Calculations on In2SnO4 [Ama2] with r2SCAN yield a net moment of 0.00 μB/formula unit.
With TM, we obtain for Y2TiIn2 [Immm] (remark: another spin order may be lower) a total magnetic moment of 1.81 μB per formula unit.
With r2SCAN+rVV10, we obtain for B2SeS [Pmn2_1] a magnetic moment per formula unit of 0.00 μB.
With r2SCAN+rVV10, we obtain for TlPuH2Br8 [P-1] a net moment of 0.00 μB per formula unit.
Calculations on TaPd3Te [Amm2] with PBEsol yield a net magnetic moment of 0.00 μB per formula unit.
Calculations on jacobsite (Mn ferrite) with LDA yield a net magnetic moment per formula unit of 5.00 μB.
With r2SCAN, we obtain for lithium orthothiostannate (Li4SnS4) [P222_1] a magnetic moment per formula unit of 0.00 μB.
Calculations on LuTiO3 [Pnma] with r2SCAN yield a net moment of 1.0 μB/formula unit.